DFT results

Rb4Zr6CCl18 (C2/m)
functional: r2SCAN+rVV10
ratio of bulk modulus to shear modulus: 4.07
speed of sound (longitudinal): 2.55 km/s
v_t: 1.10 km/s
average sound velocity: 1.24 km/s
Debye temperature: 123 K
κ_L,min: 0.29 W/mK

TlPrMo2O8 (P4/nnc)
functional: r2SCAN meta-GGA
remark: 4f levels left out
energy above the ground-state hull: 0.0 meV/atom
volumetric mass density: 5.76 g cm⁻³
formation energy per atom including spin-orbit coupling: -2.405 eV/atom

BaSrAu2Ga2 (P-3m1)
functional: r2SCAN meta-GGA
principal component of the electric field gradient at the barium site: -10.0 ×10²¹ V/m²
Ba-site field-gradient asymmetry parameter: 0.00
magnitude of e²qQ/h at the Ba site: 57.2 MHz
Ba NQR frequency ν_NQR (highest line): 28.6 MHz
principal component of the electric field gradient at the strontium site: -2.12 ×10²¹ V/m²
Sr-site field-gradient asymmetry parameter: 0.00

Fr2AsIBr4 (I4mm)
functional: DFT (PBEsol)
Debye temperature (elastic): 102.3 K

BiGaTeO6 (P-31c)
functional: r2SCAN meta-GGA
net spin moment: 0.00 μB/atom

Pd3PtSi2 (Pmc21)
functional: r2SCAN meta-GGA
reflectivity for light of wavelength 450 nm: 50 %
reflectivity for light of wavelength 550 nm: 57 %
reflectivity for light of wavelength 633 nm: 54 %
reflectivity for light of wavelength 650 nm: 54 %

VTeSe (P2/m)
functional: PBEsol+SOC
net spin moment: 0.27 μB/atom

Fe2Pt2Cu (C2/m)
functional: r2SCAN meta-GGA
shortest Fe–Fe distance: 2.51 Å
shortest Fe–Pt bond length: 2.55 Å
shortest Pt–Cu bond length: 2.64 Å

MgPbS2 (C2/m)
functional: DFT (PBEsol)
cell volume per atom: 21.6 Å³ per atom

(001) Zn2SnSiAs4 surface (I-42m), outermost layer a half-occupied layer of Zn, subsurface 2 As
functional: r2SCAN meta-GGA
out-of-plane displacement of outer zinc atoms (positive away from the slab centre): -1.07 Å

Mg2Ti3O8 (P63mc), Ti vacancy
functional: HSE06 hybrid DFT
(0/−1) thermodynamic transition level above the valence band edge: 1.77 eV
(0/−1) thermodynamic transition level below the conduction band edge: 2.62 eV

Rh4Ir5Pt (C2/m)
functional: r2SCAN meta-GGA
D(E_F): 1.05 per eV per atom